Within r2SCAN, zirconium platinum oxide (ZrPtO<sub>4</sub>) (space group I4<sub>1</sub>md, No. 109) is found to have a lowest Γ-point phonon frequency excluding acoustic modes (imaginary reported as negative) of 92.61 1/cm. La<sub>2</sub>Ag<sub>5</sub>Al<sub>3</sub> intermetallic (space group P-4m2, No. 115) was studied in r2SCAN, where its CIE L* equals 82, its a* equals 2, its CIELAB b* equals 11 and its chroma (C*<sub>ab</sub>) equals 11.